Simulation summary

Formula, Symmetry, Case, Theory, Remark, Result
GaN, -, Ru_i center, r2SCAN with HSE06 band edges, -, zero-phonon line for hole capture in charge state +1 2.40 eV; Franck-Condon shift dFC for capture of a hole by a center of charge +1 0.81 eV; mean energy of the phonons coupled to hole capture by a centre of charge +1 63 meV; Huang–Rhys factor (lower bound) for hole capture in the +1 charge state 13.0; classical activation energy for non-radiative capture of a hole by the defect with charge +1 0.77 eV; luminescence peak if a centre of charge +1 captures a hole radiatively 1.59 eV
β-Si3N4, -, Al_Si center, HSE06 hybrid DFT, further charges may be stable, "zero-phonon line (ZPL) for electron capture at q = 0 5.12 eV; lattice relaxation energy for electron capture by the 0 charge state 0.84 eV; ⟨ħω⟩ (e⁻ capture, initial q = 0) 89 meV; lower limit on the Huang–Rhys factor for electron capture by a center of charge 0 9.5; classical electron capture barrier for charge state 0 5.46 eV; peak emission energy Eem for electron capture at charge 0 (if radiative) 4.28 eV"
AuAlSe2, #72, v_Al center, r2SCAN+rVV10 with HSE06 band edges, -, "zero-phonon line (ZPL) for electron capture at q = -2 0.86 eV; lattice relaxation energy for electron capture by the -2 charge state 0.28 eV; ⟨ħω⟩ (e⁻ capture, initial q = -2) 20 meV; lower limit on the Huang–Rhys factor for electron capture by a center of charge -2 14.1; classical electron capture barrier for charge state -2 0.31 eV; peak emission energy Eem for electron capture at charge -2 (if radiative) 0.58 eV"
double perovskite Ba2InTaO6, -, In_Ba center, r2SCAN with HSE06 band edges, further charges may be stable, "zero-phonon line (ZPL) for electron capture at q = +1 3.40 eV; lattice relaxation energy for electron capture by the +1 charge state 1.93 eV; ⟨ħω⟩ (e⁻ capture, initial q = +1) 37 meV; lower limit on the Huang–Rhys factor for electron capture by a center of charge +1 52.5; classical electron capture barrier for charge state +1 0.28 eV; peak emission energy Eem for electron capture at charge +1 (if radiative) 1.47 eV"
Al7BN8, #8, "Sb_Al center, 4b site (0.34, 0.24, 0.17)", HSE06 hybrid DFT, -, zero-phonon line for hole capture in charge state +1 2.73 eV; Franck-Condon shift dFC for capture of a hole by a center of charge +1 1.35 eV; mean energy of the phonons coupled to hole capture by a centre of charge +1 70 meV; Huang–Rhys factor (lower bound) for hole capture in the +1 charge state 19.2; classical activation energy for non-radiative capture of a hole by the defect with charge +1 0.36 eV; luminescence peak if a centre of charge +1 captures a hole radiatively 1.39 eV
anorthite (CaAl2Si2O8), #2, "Al_Si center, Wyckoff position 2i (0.4, 0.76, 0.45)", r2SCAN with HSE06 band edges, -, zero-phonon line (ZPL) for electron capture at q = 0 5.30 eV
LiScO2, #141, Li_i center, r2SCAN with HSE06 band edges, further charges may be stable, zero-phonon line for hole capture in charge state 0 5.27 eV; Franck-Condon shift dFC for capture of a hole by a center of charge 0 0.98 eV; mean energy of the phonons coupled to hole capture by a centre of charge 0 68 meV; Huang–Rhys factor (lower bound) for hole capture in the 0 charge state 14.4; classical activation energy for non-radiative capture of a hole by the defect with charge 0 4.71 eV; luminescence peak if a centre of charge 0 captures a hole radiatively 4.29 eV
BaMg3TiN4, Cm, Ti vacancy, r2SCAN with HSE06 band edges, further charges may be stable, "zero-phonon line (ZPL) for electron capture at q = -2 1.72 eV; lattice relaxation energy for electron capture by the -2 charge state 0.54 eV; ⟨ħω⟩ (e⁻ capture, initial q = -2) 46 meV; lower limit on the Huang–Rhys factor for electron capture by a center of charge -2 11.8; classical electron capture barrier for charge state -2 0.64 eV; peak emission energy Eem for electron capture at charge -2 (if radiative) 1.18 eV"